{"compound": "La7CuBr12", "space_group": "R-3", "method": "r2SCAN+rVV10", "net magnetic moment [μB per formula unit]": 0.00}
{"compound": "tetragonal Zr6Rh2Ag", "space_group": "I4/mcm", "method": "r2SCAN meta-GGA", "net magnetic moment [μB per formula unit]": 0.00}